According to PBE0, tetragonal Tl4RbF5 (I-4) has a unit cell volume of 463.8 Å³ and a number of atoms in the cell of 20. At the MACE-MPA-0 (machine-learned potential) level, CoCu5 (P4/mmm) shows a cell volume of 71.12 Å³ and a number of atoms in the cell of 6. At the DFT-LDA level, MgCu2-type Pt2Tm shows a unit cell volume (24 atoms) of 418.8 Å³. According to r2SCAN meta-GGA, rhombohedral Pd2YLi2As2 (R-3m) has a unit cell volume (hexagonal axes, Z = 3) of 359.9 Å³.